Ru₄Cu (No. 87) by DFT-PBEsol → density of states within about 0.2 eV of the Fermi level 1.253 states/eV per atom
Hf₃TaNi₁₂ (No. 123) by DFT (r2SCAN) → resistivity times mean free path along worst axis 47.0 ×10⁻¹⁶ Ω m²
InGa3Sb4 (P-43m) by r2SCAN+rVV10 → shear modulus 30 GPa, Young's modulus 77 GPa
YCo2Rh2B4 (P42mc) by DFT (r2SCAN) → mean Bader charge (Y) 1.81 e, mean Bader charge (Co) 0.09 e, mean Bader charge (Rh) -0.43 e, mean Bader charge (B) -0.28 e